NiPtW2 in Pmmm; DFT (PBE); cell volume V: 58.38 Å³; number of atoms in the cell: 4; volume per atom: 14.59 Å³
Cu2LiSi in Fm-3m; DFT-LDA; unit-cell volume: 175.9 Å³; number of atoms in the cell: 16